Simulation summary

When Mg2AlCr3O6(CO3)2 (R3) is calculated with r²SCAN (remark: the magnetic order is undecided), the total magnetic moment per formula unit is 3.0 μB.
When YMn2O5 (Pbam) is calculated with r²SCAN+rVV10, the net magnetisation is 0.00 μB per formula unit.
When LaRh3Si2 (Imma) is calculated with r²SCAN, the magnetic moment is 0.00 μB per formula unit.
We ran r²SCAN on FeCo7 (Im-3m) and found that its total spin moment per formula unit is 16.30 μB.
When MnI2 (P-3m1) is calculated with LAK (remark: in its own antiferromagnetic order), the total spin moment is 0.00 μB/formula unit.
We ran GGA-PBEsol on antifluorite Rh2As and found that its total magnetic moment per formula unit is 0.00 Bohr magnetons.
When Ni9Cu2Ag (C2/m) is calculated with PBEsol+SOC (remark: another spin order may be lower), the magnetic moment per formula unit is 4.89 μB.
We ran r²SCAN+U on BaCoIO6 (P-31c) and found that its total spin moment is 0.00 μB/formula unit.
We ran r²SCAN on CsLuCd3S5 (R3m) and found that its magnetic moment is 0.00 μB/formula unit.
When CsRbK2O2 (Pmn2_1) is calculated with r²SCAN, the magnetic moment is 0.00 μB per formula unit.
When SrAl4S7 (P6_3) is calculated with r²SCAN, the total magnetic moment is 0.00 μB/formula unit.
We ran r²SCAN+rVV10 on K3GdI6 (P2_1/c) (remark: the magnetic order is undecided) and found that its magnetic moment is 7.0 μB/formula unit.